{"compound": "MnLi3Cs2O4", "space_group": "Ibam, #72", "method": "PBE+U", "net moment [μB/formula unit]": 0.00}